DFT results

| compound | space group | functional | result |
|---|---|---|---|
| SSeSn | No. 26 | DFT-LDA | unit cell volume 276.4 Å³; number of formula units Z 4; volume per atom 23.03 Å³ |
| YPt2Ga2 intermetallic | No. 139 | GGA-PBE | unit cell volume (Z = 2) 184.9 Å³ |